When Au2AgGa in P4/mmm is calculated with DFT (LDA), the ΔE_f is -0.12 eV atom⁻¹.

In experiments on Ag2Mo2O7 (P-1), the static permittivity is 13.3 (ceramic, microwave frequency, sintered at 460 °C). We ran r²SCAN+D3 on Ag2Mo2O7 in P-1 and found that its static ε_r is 16.0.

When Co₂Rh in C2/m is calculated with DFT (r2SCAN), the elastic tensor component C46 is -6.4 GPa.

We ran DFT (r2SCAN) on Sc8RhZn2 in C2/m and found that its incompressibility is 73 GPa.

We ran hybrid DFT (HSE06) on Cs₂KScBr₆ in Fm-3m and found that its calculated minimum direct band gap is 4.71 eV and its calculated band-gap energy (incl. SOC) is 4.61 eV.

When ordered Cd₁.₅Zn₀.₅In in P4/mmm is calculated with hybrid DFT (HSE06), the ΔE_f is 0.04 eV atom⁻¹.

We ran DFT (r2SCAN) on TaC on a BAs(001) substrate and found that its interfacial energy per unit area (γ_int) is 2.00 J/m2.

We ran r²SCAN+U on Zn₂V₃O₈ in P1 (at 600 K) and found that its third-order anharmonic force in classically sampled thermal configurations as a percent of the harmonic force is 23, its four-phonon share of heat-carrying phonon scattering in per cent is 14 and its tunnelling contribution as a percentage of thermal conductivity is 19.